Calculations on Fe2NiPd in P4/mmm with DFT (r2SCAN) yield a log moment slope with log volume of 0.46 and a hydrostatic bulk modulus of 183 GPa.
With r2SCAN+U, we obtain for YCoF6 in C2 a log moment slope with log volume of 0.00 and a hydrostatic bulk modulus of 42.5 GPa.
Calculations on Ca2LaMgN in P4/mmm with r2SCAN+rVV10 yield a log moment slope with log volume of -0.83 and a hydrostatic bulk modulus of 46.8 GPa.
Calculations on ZrV4Mn5 in P4/mmm with DFT (r2SCAN) yield a log moment slope with log volume of 1.51 and a hydrostatic bulk modulus of 80.5 GPa.